cubic Au<sub>3</sub>Y<sub>3</sub>Sb<sub>4</sub> (I-43d, no. 220) by DFT-r2SCAN => volume of the unit cell (40 atoms) 972.4 Å³, volume per atom 24.31 Å³
orthorhombic AlLi<sub>5</sub>Cs<sub>6</sub>As<sub>2</sub>Te<sub>2</sub>Se<sub>2</sub> (Pma2, no. 28) by r²SCAN+rVV10 => volume of the unit cell 1089 Å³, number of atoms in the cell 36
V2Br3Cl3 (P1) by r²SCAN+U+rVV10 => volume of the unit cell 210.0 Å³, number of formula units Z 1
orthorhombic Cu<sub>2</sub>Pd<sub>2</sub>Pt<sub>2</sub>FeCr (C222, no. 21) by DFT-r2SCAN (remark: not the ground state) => volume of the unit cell (Z = 2) 220.2 Å³
monoclinic Ti<sub>2</sub>ClF<sub>7</sub> (C2/c, no. 15) by DFT-r2SCAN => volume of the unit cell 1278 Å³, number of formula units Z 8
cubic PbScLi<sub>2</sub> (Fm-3m, no. 225) by DFT-r2SCAN => volume of the unit cell (16 atoms) 296.5 Å³
orthorhombic Hf<sub>3</sub>BN<sub>2</sub> (Immm, no. 71) by CHGNet 0.3.0 (machine-learned potential) => volume of the unit cell (12 atoms) 149.2 Å³, volume per atom 12.43 Å³
monoclinic PbB<sub>2</sub>SO<sub>2</sub>F<sub>2</sub> (Cm, no. 8) by r²SCAN+rVV10 => volume of the unit cell 199.7 Å³, number of atoms in the cell 16
monoclinic Ni<sub>3</sub>CuNb<sub>8</sub> (C2/m, no. 12) by HISS+SOC => volume of the unit cell 367.8 Å³, number of atoms in the cell 24
orthorhombic calcium scandate (Pnma, no. 62) by DFT-r2SCAN => volume of the unit cell 328.2 Å³, number of atoms in the cell 28
trigonal InBNSb (P3m1, no. 156) by DFT-PBEsol => volume of the unit cell (4 atoms) 68.58 Å³
Y3InC (Pm-3m) by revPBE => volume of the unit cell 120.9 Å³, number of atoms in the cell 5